r²SCAN predicts that thortveitite-type Y2Si2O7 has a unit cell volume (22 atoms) of 286.8 Å³.

GGA-PBEsol gives hcp Hf in P63/mmc a unit cell volume (2 atoms) of 43.05 Å³.